Simulation summary

With r²SCAN, we obtain for NiZn3 (space group I4/mmm) an unscreened Drude plasma energy of 7.12 eV, a lowest bare plasma energy over all polarisations of 6.64 eV, a position of the lowest plasmon resonance of 13.58 eV, a solar absorptance of an opaque sample of 32 %, a fraction of daylight transmitted by a 10-nm-thick film of 26 % and a hyperbolic spectral bandwidth Δ(ħω) of 0.00 eV.